Computed values

Within r2SCAN, the (211) skutterudite rhodium triarsenide surface (top layer half a plane of Rh, then As) is found to have a work function φ of 4.62 eV.

The (021) surface of ScTe5 in Cmcm was studied in r²SCAN+D4, where its work function φ equals 5.28 eV.

The (100) surface of Ir4Ni in I4/m (11.9 Å film) was studied in vdW-DF-cx, where its work function φ equals 5.17 eV.

the (100) InBa3O surface in Pm-3m (top layer half a plane of Ba2O, then BaIn) was studied in r²SCAN+rVV10, where its work function φ equals 2.08 eV.

Within r2SCAN, the (0001) Ru4Zr3Sb surface in R-3m (top layer half a plane of Sb, then Ru) is found to have a work function φ of 4.39 eV.

Within r2SCAN, the (10-11) surface of CaCu5-type LaNi5 in P6/mmm (ending in half a plane of Ni over LaNi2) is found to have a work function φ of 3.41 eV. In the lab, LaNi5 (phase not stated) shows a work function of 3.47 eV (1200 to 1450 K, thermionic, at maximum emission current, thermionic emission).

Within HISS, the (100) Bi2Mg2Sr surface in C2/m (9.8 Å thick) (remark: doubtful) is found to have a work function φ of 4.19 eV.

the (10-12) Mn2GeC surface in P6_3/mmc was studied in PBEsol, where its work function φ equals 4.34 eV.

the (010) ReMg2C2 surface in Pnma was studied in r2SCAN, where its work function φ equals 4.19 eV.

Within r2SCAN, the (102) Cu6CaGe2 surface in P4/mmm is found to have a work function φ of 4.19 eV.

the (103) Nb2ZrC3 surface in Immm was studied in r2SCAN, where its work function φ equals 3.40 eV.

Within r2SCAN, the (10-1) surface of Sc6GeS5 in C2/m (ending in Sc6GeS5 over Sc6GeS5) is found to have a work function φ of 2.99 eV.

the (130) AlAu3Mg2 surface in Cmmm (top layer half a plane of Au, then Au and Mg2Al) was studied in r2SCAN, where its work function φ equals 4.47 eV.

The (001) surface of LaPdIn2 in Cmcm (ending in half a plane of In over LaPd) was studied in r2SCAN, where its work function φ equals 3.73 eV.

the (110) Nb2TaLiN4 surface in Pnnm was studied in r2SCAN, where its work function φ equals 3.06 eV.

the (114) Ga3RhYGe surface in I4/mmm was studied in r2SCAN, where its work function φ equals 4.06 eV.

the (10-11) Pt2Te surface in P6_3/mmc was studied in r2SCAN, where its work function φ equals 4.81 eV.

Within r2SCAN, the (111) Ta3AlN4 surface in Pm-3m (top layer half a plane of N, then AlTa3) is found to have a work function φ of 4.34 eV.

the (100) C15 Pt2Sr surface (top layer Sr, then 2 Pt) was studied in r2SCAN, where its work function φ equals 2.35 eV.

Within r²SCAN+rVV10, the (103) surface of MgIn2Bi in P4/mmm is found to have a work function φ of 4.08 eV.

Within r2SCAN, the (11-21) InCuLu surface in P-62m (top layer 2 Cu, then 2 Lu) is found to have a work function φ of 3.68 eV.

Within r2SCAN, the (110) HfMnCuSe4 surface in Imma (top layer Cu, then MnHfSe4) is found to have a work function φ of 5.41 eV.

A thin film exposing the (110) face of CuNiY (thickness ≈ 9 Å, indices referred to the ordered cell, Zn substituted for the outermost Cu) was studied in r2SCAN, where its work function φ equals 3.52 eV.

the (100) GaLa3N surface in Imma was studied in r2SCAN, where its work function φ equals 2.29 eV.